First-principles data

Compound, Symmetry, Functional, Result
BiAl2Zn3Ba5, "P-6m2, hexagonal", DFT-PBEsol, unit-cell volume (11 atoms) 337.5 Å³; volume per atom 30.68 Å³
Ba3Y2P4, C2/m, DFT-r2SCAN, unit cell volume 4340 Å³; number of atoms in the cell 144; volume per atom 30.14 Å³
Co2Ta3Si3, "Cmcm, orthorhombic", DFT-r2SCAN, unit-cell volume 434.6 Å³; number of formula units Z 4
CaCO3·6H2O, "C2/c, monoclinic", r²SCAN+D3, volume of the conventional unit cell 721.3 Å³; number of atoms in the cell 92; volume per atom 7.840 Å³
CuMgGe3N5, Cc, DFT-r2SCAN, unit cell volume (80 atoms) 908.8 Å³; volume per atom 11.36 Å³
CuV2S4, Fd-3m, vdW-DF2, unit cell volume (Z = 8) 1050 Å³
FeSbO3, "Pnma, orthorhombic", r²SCAN+U, cell volume 235.6 Å³; number of atoms in the cell 20; volume per atom 11.78 Å³
TlAsSe2, "R3m, rhombohedral", DFT-r2SCAN, "unit cell volume (hexagonal axes, Z = 3) 312.5 Å³"
C15 BiAu2, -, DFT (LDA), unit cell volume (24 atoms) 494.3 Å³
Ag4In, I4/m, DFT-HSE06, unit cell volume (10 atoms) 185.2 Å³
RuKAs, "P4/nmm, tetragonal", r²SCAN+rVV10, unit cell volume 168.8 Å³; number of formula units Z 2
ZnMg5Hg2S4Se4, "P1, triclinic", DFT-PBE, conventional cell volume (16 atoms) 406.1 Å³